DFT results

Co9 Ga4 La1 (I4/mcm) by r²SCAN → volume 14 Å³ per atom
N6 Na3 Nb2 Pa1 (C2/m) by r²SCAN → volume 13 Å³ per atom
Fr4OsO4 (I4/m) by r²SCAN+rVV10 → volume 26 Å³ per atom
Ba2UPuO6 (I4/m) by r²SCAN+U → volume 17 Å³ per atom